Calculated properties

Compound & Symmetry & Case & Theory & Result \\
\hline
C$_6$H$_4$CaN$_2$O$_5$ & P2$_1$/c, No. 14 & - & HSE & theoretical VBM–CBM gap 4.2 eV \\
Bi2O2(TeO3) & Aem2 & holes & r2SCAN+SOC & Seebeck coefficient α for a doping density of 1e+18/cm³ at 300 K 569 μV/K; Seebeck coefficient α for a doping density of 1e+19/cm³ at 300 K 372 μV/K; Seebeck coefficient α for a doping density of 1e+20/cm³ at 300 K 185 μV/K; Seebeck coefficient α for a doping density of 1e+21/cm³ at 300 K 34 μV/K \\